DFT-r2SCAN run on La₃CS₂ (Fddd, #70) finished: single-crystal elastic constant C11 = 151 GPa, single-crystal elastic constant C12 = 37.3 GPa, single-crystal elastic constant C13 = 75.2 GPa, single-crystal elastic constant C22 = 187 GPa, single-crystal elastic constant C23 = 36.0 GPa, single-crystal elastic constant C33 = 150 GPa
DFT-r2SCAN run on double perovskite Gd₂MgIrO₆ finished: single-crystal elastic constant C46 = -4.0 GPa
DFT-r2SCAN run on Sr₂Ag₂Zn₃ (C2/m, #12) finished: single-crystal elastic constant C44 = 23.0 GPa, single-crystal elastic constant C55 = 9.9 GPa, single-crystal elastic constant C66 = 14.0 GPa, single-crystal elastic constant C15 = -3.5 GPa, single-crystal elastic constant C25 = 3.3 GPa, single-crystal elastic constant C35 = -2.3 GPa
DFT-r2SCAN run on Y₂RhIrGe₂ (Pmc2₁, #26) finished: single-crystal elastic constant C11 = 231 GPa, single-crystal elastic constant C12 = 121 GPa, single-crystal elastic constant C13 = 69.6 GPa, single-crystal elastic constant C22 = 196 GPa, single-crystal elastic constant C23 = 98.0 GPa, single-crystal elastic constant C33 = 218 GPa
DFT-r2SCAN run on Mg₄Rh (I4/m, #87) finished: single-crystal elastic constant C11 = 88.8 GPa, single-crystal elastic constant C12 = 18.2 GPa, single-crystal elastic constant C13 = 41.1 GPa, single-crystal elastic constant C33 = 127 GPa, single-crystal elastic constant C44 = 57.7 GPa, single-crystal elastic constant C66 = 33.0 GPa
DFT-r2SCAN run on Ag₅Se₂F (Cm, #8) (remark: elastically unstable) finished: single-crystal elastic constant C44 = -3.4 GPa, single-crystal elastic constant C55 = 23.0 GPa, single-crystal elastic constant C66 = 15.2 GPa, single-crystal elastic constant C15 = 10.3 GPa, single-crystal elastic constant C25 = -9.9 GPa, single-crystal elastic constant C35 = 7.9 GPa
r2SCAN+U run on CrV₅(PO₄)₆ (P1, #1) finished: single-crystal elastic constant C45 = -1.7 GPa, single-crystal elastic constant C46 = 5.1 GPa, single-crystal elastic constant C56 = 12.1 GPa
DFT-r2SCAN run on ZrAuGe₂ (I4/mmm, #139) finished: single-crystal elastic constant C11 = 195 GPa, single-crystal elastic constant C12 = 111 GPa, single-crystal elastic constant C13 = 88.2 GPa, single-crystal elastic constant C33 = 158 GPa, single-crystal elastic constant C44 = 53.4 GPa, single-crystal elastic constant C66 = 83.8 GPa
DFT-r2SCAN run on SrAg₂O₃ (Pmmn, #59) finished: single-crystal elastic constant C11 = 188 GPa, single-crystal elastic constant C12 = 57.9 GPa, single-crystal elastic constant C13 = 27.6 GPa, single-crystal elastic constant C22 = 68.7 GPa, single-crystal elastic constant C23 = 39.6 GPa, single-crystal elastic constant C33 = 60.0 GPa
DFT-r2SCAN run on Pd₄AgSn (C2/m, #12) finished: single-crystal elastic constant C46 = -3.4 GPa
DFT-r2SCAN run on ScZr₅ (Amm2, #38) finished: single-crystal elastic constant C11 = 148 GPa, single-crystal elastic constant C12 = 51.1 GPa, single-crystal elastic constant C13 = 61.6 GPa, single-crystal elastic constant C22 = 154 GPa, single-crystal elastic constant C23 = 54.3 GPa, single-crystal elastic constant C33 = 150 GPa
DFT-r2SCAN run on WPdPt (Imm2, #44) finished: single-crystal elastic constant C44 = 182 GPa, single-crystal elastic constant C55 = 84.2 GPa, single-crystal elastic constant C66 = 166 GPa
DFT-r2SCAN run on double perovskite Ca₂ScOsO₆ finished: single-crystal elastic constant C44 = 92.9 GPa, single-crystal elastic constant C55 = 77.6 GPa, single-crystal elastic constant C66 = 107 GPa, single-crystal elastic constant C15 = -3.5 GPa, single-crystal elastic constant C25 = -0.6 GPa, single-crystal elastic constant C35 = 1.9 GPa
DFT-r2SCAN run on BaSn₂F₆ (C2/c, #15) finished: single-crystal elastic constant C11 = 62.4 GPa, single-crystal elastic constant C12 = 14.4 GPa, single-crystal elastic constant C13 = 16.3 GPa, single-crystal elastic constant C22 = 27.9 GPa, single-crystal elastic constant C23 = 19.4 GPa, single-crystal elastic constant C33 = 59.0 GPa
DFT-r2SCAN run on IrPSe (P2₁3, #198) finished: single-crystal elastic constant C11 = 409 GPa, single-crystal elastic constant C12 = 76.2 GPa, single-crystal elastic constant C44 = 103 GPa
r2SCAN+rVV10 run on Y4AsPTe2 (P2/m) finished: single-crystal elastic constant C46 = 22.0 GPa